First-principles data

## praseodymium aluminum hydride PrAlH₆ (R3̄m, #166)
DFT-PBEsol results
volume of the conventional unit cell (hexagonal axes): 208.2 Å³
number of atoms in the cell: 24
volume per atom: 8.675 Å³

## sodium gold phosphide NaAuP₂ (C2/c, #15)
DFT (r2SCAN) results
cell volume: 324.5 Å³
number of formula units Z: 4
volume per atom: 20.28 Å³

## vanadium rhenium boride VReB₄ (P6̄m2, #187)
DFT-PBEsol results
unit cell volume (Z = 1): 52.86 Å³
volume per atom: 8.810 Å³

## YCuSe2 (C2/m)
DFT (r2SCAN) results
unit cell volume (Z = 4): 370.8 Å³

## C1 Ge4 Pb1 Si4 (Cm, #8)
PET-MAD-S 1.6 (machine-learned potential) results
volume of the conventional unit cell: 403.1 Å³
number of formula units Z: 2

## zirconium nitride ZrN (P3̄m1, #164)
DFT-PBEsol results
cell volume (40 atoms): 471.6 Å³

## magnesium cadmium telluride MgCdTe₂ (R3m, #160)
DFT-PBEsol results
unit cell volume (hexagonal axes): 405.6 Å³
number of atoms in the cell: 12

## Ba1 N4 P2 (Imm2, #44)
DFT (r2SCAN) results
unit cell volume (Z = 4): 370.7 Å³
volume per atom: 13.24 Å³

## Eu4 H2 O3 (P3̄m1, #164)
DFT-PBE results
cell volume: 138.8 Å³
number of atoms in the cell: 9
volume per atom: 15.42 Å³

## MnCu3 (Pm-3m)
SCAN+rVV10 results
remark: not the ground state
cell volume V: 48.79 Å³
number of formula units Z: 1

## cadmium mercury zinc telluride CdHgZn₃Te₅ (Cm, #8)
PET-OMAD-S (machine-learned potential) results
conventional cell volume (20 atoms): 608.2 Å³

## Ge3Sn3N8 (Cc)
SevenNet-0 (machine-learned potential) results
cell volume V: 837.1 Å³
number of formula units Z: 4

## MgCd2Zn2O5 (R3m)
SevenNet-0+D3(BJ) (machine-learned potential) results
conventional cell volume (hexagonal axes): 414.0 Å³
number of formula units Z: 3
volume per atom: 13.80 Å³

## Cl1 Cs1 I2 Sn1 (P4/mmm, #123)
DFT (r2SCAN) results
unit-cell volume: 217.2 Å³
number of atoms in the cell: 5

## cesium yttrium vanadium oxide CsYV₂O₆ (P4/mmm, #123)
PET-OMat-S (machine-learned potential) results
unit-cell volume (Z = 1): 123.0 Å³
volume per atom: 12.29 Å³

## Mg4 Pt4 Rh4 Sc1 Ti3 (P4̄2m, #111)
DFT-PBEsol results
cell volume V: 241.2 Å³
number of atoms in the cell: 16
volume per atom: 15.07 Å³

## Ga4 N1 Sb3 (P4̄3m, #215)
DFT-PBEsol results
cell volume: 186.4 Å³
number of formula units Z: 1
volume per atom: 23.30 Å³

## Cs2AuIrCl6 (Fm-3m)
DFT-PBEsol results
unit-cell volume: 1012 Å³
number of atoms in the cell: 40

## MgSnSSe (R3m)
DFT-PBE results
cell volume V (hexagonal axes, 12 atoms): 277.7 Å³

## Ta₂Mo₉ intermetallic (C2/m, #12)
EAM (force field) results
cell volume V: 351.5 Å³
number of formula units Z: 2

## Cd2SeTe (Pmm2)
DFT (r2SCAN) results
unit-cell volume (12 atoms): 383.2 Å³

## Ta₂Nb₄Mo₅W intermetallic (I4/mmm, #139)
DFT (r2SCAN) results
cell volume V (24 atoms): 400.3 Å³

## Ni₃Cu intermetallic (Pmm2, #25)
DFT (r2SCAN) results
cell volume V (Z = 1): 42.96 Å³

## barium platinum oxide BaPt₂O₅ (C2/c, #15)
DFT (r2SCAN) results
volume of the conventional unit cell: 986.9 Å³
number of atoms in the cell: 64

## SrAuGa (Pnma)
DFT-PBEsol results
unit-cell volume: 276.0 Å³
number of atoms in the cell: 12

## AuCu₃Sn₄ intermetallic (P2/m, #10)
PET-OMAD-S (machine-learned potential) results
unit cell volume (8 atoms): 154.6 Å³

## B1 Li2 N2 Na1 (I4/mmm, #139)
DFT (r2SCAN) results
volume of the conventional unit cell: 123.9 Å³
number of atoms in the cell: 12
volume per atom: 10.33 Å³

## RbAuTe (P63/mmc)
DFT-PBE results
unit-cell volume (Z = 2): 211.5 Å³

## MgAuIn (F-43m)
DFT (r2SCAN) results
unit cell volume (Z = 4): 268.9 Å³

## CoPd3As2 (P-62m)
DFT (r2SCAN) results
unit cell volume (Z = 3): 260.8 Å³

## Pt₆SnPb intermetallic (P4/mmm, #123)
DFT-PBEsol results
volume of the unit cell (8 atoms): 131.7 Å³

## Ag2MgSiTeSe3 (Cm)
DFT (r2SCAN) results
volume of the conventional unit cell: 424.8 Å³
number of formula units Z: 2
volume per atom: 26.55 Å³